We ran r²SCAN on monoclinic Sr₂SiS₄ [P2₁/m, No. 11] and found that its r2SCAN electronic dielectric constant is 4.37.
When LiCa3YMg3SeS7 [Pm] is calculated with r²SCAN, the r2SCAN electronic dielectric constant is 4.38.